Simulation summary

We ran DFT-r2SCAN on orthorhombic Y3AlO6 (space group Cmc21) and found that its distance to the convex hull is 15 meV/atom, its cohesive energy of the solid is 7.04 eV atom⁻¹ and its crystal density is 4.96 g cm⁻³.
We ran DFT-r2SCAN on cubic NaClO3 and found that its distance to the convex hull is 121 meV/atom, its cohesive energy of the solid is 2.91 eV atom⁻¹ and its crystal density is 2.53 g cm⁻³. As measured, it has a density of 2.485 g/cm³ (cubic, single crystal, 298 K).
We ran r²SCAN+U on orthorhombic K2PuCl5 (space group Pnma) and found that its distance to the convex hull is 0.0 meV/atom and its crystal density is 3.72 g cm⁻³.
We ran DFT-r2SCAN on orthorhombic Cs2Ni3S4 (space group Fmmm) and found that its distance to the convex hull is 0.0 meV/atom, its cohesive energy of the solid is 3.91 eV atom⁻¹ and its crystal density is 4.28 g cm⁻³.
We ran r²SCAN+rVV10 on triclinic C20H28N4NiO14 (space group P-1) and found that its distance to the convex hull is 121 meV/atom, its cohesive energy of the solid is 4.81 eV atom⁻¹ and its crystal density is 1.76 g cm⁻³.
When monoclinic Sr6ZnOs2O12 (space group C2/m) is calculated with DFT-r2SCAN, the distance to the convex hull is 0.0 meV/atom, the cohesive energy of the solid is 5.39 eV atom⁻¹, the crystal density is 6.58 g cm⁻³ and the heat of formation with spin-orbit effects included is -2.415 eV atom⁻¹.
We ran r²SCAN+U on monoclinic NiAl2O4 (space group Cm) and found that its distance to the convex hull is 36 meV/atom and its crystal density is 4.48 g cm⁻³. Experimentally, NiAl2O4 (spinel, Fd-3m) has a density of 4.45 g/cm³.
When tetragonal Y4RuIn3 (space group P4/mmm) is calculated with DFT-r2SCAN, the distance to the convex hull is 15 meV/atom, the cohesive energy of the solid is 4.32 eV atom⁻¹ and the crystal density is 6.73 g cm⁻³.
We ran DFT-r2SCAN on LiHgPuO5 (space group C2/c) and found that its distance to the convex hull is 28 meV/atom, its cohesive energy of the solid is 4.30 eV atom⁻¹, its crystal density is 7.54 g cm⁻³ and its heat of formation with spin-orbit effects included is -1.934 eV atom⁻¹.
When hexagonal Ca6CrN5 (space group P63/mcm) is calculated with DFT-r2SCAN, the distance to the convex hull is 18 meV/atom, the cohesive energy of the solid is 4.36 eV atom⁻¹ and the crystal density is 2.93 g cm⁻³.
We ran DFT-r2SCAN on tetragonal YGe2TaO8 (space group I-4m2) and found that its distance to the convex hull is 100 meV/atom, its cohesive energy of the solid is 6.14 eV atom⁻¹, its crystal density is 6.34 g cm⁻³ and its heat of formation with spin-orbit effects included is -2.588 eV atom⁻¹.
When C8H17NO8 (space group P-1) is calculated with r²SCAN+rVV10, the distance to the convex hull is 160 meV/atom, the cohesive energy of the solid is 4.41 eV atom⁻¹ and the crystal density is 1.56 g cm⁻³.
We ran r²SCAN+rVV10 on monoclinic C7H6N2O8 (space group C2) and found that its distance to the convex hull is 425 meV/atom, its cohesive energy of the solid is 4.84 eV atom⁻¹ and its crystal density is 1.88 g cm⁻³.
We ran r²SCAN+rVV10 on Ba2SeS (space group R3m) and found that its distance to the convex hull is 79 meV/atom, its cohesive energy of the solid is 4.90 eV atom⁻¹ and its crystal density is 4.68 g cm⁻³.
We ran DFT-r2SCAN on K2PbAs2O7 (space group R32) and found that its distance to the convex hull is 85 meV/atom, its cohesive energy of the solid is 4.09 eV atom⁻¹, its crystal density is 4.22 g cm⁻³ and its heat of formation with spin-orbit effects included is -1.546 eV atom⁻¹.
We ran DFT-r2SCAN on tetragonal Na3AmF8 (space group I4/mmm) and found that its distance to the convex hull is 0.0 meV/atom, its cohesive energy of the solid is 4.14 eV atom⁻¹, its crystal density is 4.97 g cm⁻³ and its heat of formation with spin-orbit effects included is -3.141 eV atom⁻¹.
When orthorhombic SrSnS3 (space group Cmcm) is calculated with DFT-r2SCAN, the distance to the convex hull is 58 meV/atom, the cohesive energy of the solid is 4.03 eV atom⁻¹, the crystal density is 4.35 g cm⁻³ and the heat of formation with spin-orbit effects included is -1.238 eV atom⁻¹.
When C16H16CaO5S (space group Cmc21) is calculated with r²SCAN+rVV10, the distance to the convex hull is 155 meV/atom, the cohesive energy of the solid is 5.05 eV atom⁻¹ and the crystal density is 1.51 g cm⁻³.
We ran DFT-r2SCAN on monoclinic RbBiIF3 (space group C2/m) and found that its distance to the convex hull is 25 meV/atom, its cohesive energy of the solid is 3.46 eV atom⁻¹, its crystal density is 5.45 g cm⁻³ and its heat of formation with spin-orbit effects included is -2.218 eV atom⁻¹.
We ran DFT-r2SCAN on triclinic Pb(PF6)Br (space group P1) and found that its distance to the convex hull is 32 meV/atom, its cohesive energy of the solid is 3.89 eV atom⁻¹, its crystal density is 4.72 g cm⁻³ and its heat of formation with spin-orbit effects included is -2.430 eV atom⁻¹.
When LaPd2F11 (space group I4/mcm) is calculated with DFT-r2SCAN, the distance to the convex hull is 29 meV/atom, the cohesive energy of the solid is 3.82 eV atom⁻¹ and the crystal density is 4.50 g cm⁻³.
When Am2O2Se (space group P-3m1) is calculated with DFT-r2SCAN (remark: One compound that might be among its lowest competing phases, Am10OSe14 (structure by analogy, space group I4_1/acd, with 100 atoms in its primitive cell), went uncalculated, so the energy above the hull may be too low), the distance to the convex hull is 0.0 meV/atom.
When BaPb3O4 (space group P-62c) is calculated with DFT-r2SCAN, the distance to the convex hull is 0.0 meV/atom, the cohesive energy of the solid is 4.41 eV atom⁻¹, the crystal density is 8.13 g cm⁻³ and the heat of formation with spin-orbit effects included is -1.606 eV atom⁻¹.
We ran r²SCAN+rVV10 on tetragonal Zn2TeSe (space group P-4m2) and found that its distance to the convex hull is 25 meV/atom, its cohesive energy of the solid is 2.80 eV atom⁻¹, its crystal density is 5.56 g cm⁻³ and its heat of formation with spin-orbit effects included is -0.651 eV atom⁻¹.
When Mg2IrH7 (space group R-3m) is calculated with DFT-r2SCAN, the distance to the convex hull is 3 meV/atom, the cohesive energy of the solid is 3.07 eV atom⁻¹, the crystal density is 4.07 g cm⁻³ and the heat of formation with spin-orbit effects included is -0.377 eV atom⁻¹.
We ran DFT-r2SCAN on monoclinic BaCaCoN2 (space group C2/m) and found that its distance to the convex hull is 55 meV/atom, its cohesive energy of the solid is 4.35 eV atom⁻¹ and its crystal density is 4.60 g cm⁻³.
We ran DFT-r2SCAN on Ba8CaMg2 (space group Immm) and found that its distance to the convex hull is 65 meV/atom, its cohesive energy of the solid is 1.95 eV atom⁻¹ and its crystal density is 3.34 g cm⁻³.
When monoclinic Sr6Ge2N (space group P21/c) is calculated with DFT-r2SCAN, the distance to the convex hull is 0.0 meV/atom, the cohesive energy of the solid is 3.25 eV atom⁻¹ and the crystal density is 3.91 g cm⁻³.
When LiFeO2 (space group Pna21) is calculated with r²SCAN+U, the distance to the convex hull is 12 meV/atom and the crystal density is 3.57 g cm⁻³. When LiFeO2 (cubic, Fm-3m) is measured, the density is 4.368 g/cm³ (single crystal).
When trigonal RbInGa2I8 (space group P-3) is calculated with r²SCAN+rVV10, the distance to the convex hull is 31 meV/atom, the cohesive energy of the solid is 2.51 eV atom⁻¹, the crystal density is 4.29 g cm⁻³ and the heat of formation with spin-orbit effects included is -0.736 eV atom⁻¹.
We ran DFT-r2SCAN on cubic Ra2CdWO6 (space group Fm-3m) and found that its distance to the convex hull is 0.0 meV/atom, its cohesive energy of the solid is 5.48 eV atom⁻¹, its crystal density is 9.27 g cm⁻³ and its heat of formation with spin-orbit effects included is -2.575 eV atom⁻¹.
When trigonal RbCdSbI6 (space group P312) is calculated with r²SCAN+rVV10, the distance to the convex hull is 52 meV/atom, the cohesive energy of the solid is 2.27 eV atom⁻¹, the crystal density is 4.47 g cm⁻³ and the heat of formation with spin-orbit effects included is -0.730 eV atom⁻¹.